According to GGA-PBEsol, Bi2FeAlO6 (P4/mmm) (remark: doubtful) has an optical reflectivity at a wavelength of 589 nm of 28.75 %, a n(589 nm) of 3.094, a k (589 nm) of 0.781, a n(193 nm) of 2.147 and a k (193 nm) of 2.299.
According to r2SCAN-L, a neutral Ga self-interstitial (Ga_i) in Hf2In4Ga (P4/mbm) (28-atom cell) has an optical reflectivity at a wavelength of 589 nm of 58.21 %, a k (589 nm) of 3.651, a n(193 nm) of 0.768 and a k (193 nm) of 2.516.
According to r2SCAN meta-GGA, ScPt2Cu (P4/mmm) (on the lattice of ScPt2Hg) has an optical reflectivity at a wavelength of 589 nm of 62.89 %, a n(589 nm) of 3.409, a k (589 nm) of 4.160, a n(193 nm) of 1.089 and a k (193 nm) of 1.878.
According to MVS, NbAl3 (Pmm2) has an optical reflectivity at a wavelength of 589 nm of 53.30 %, a n(589 nm) of 4.454, a k (589 nm) of 2.899, a n(193 nm) of 1.210 and a k (193 nm) of 2.763.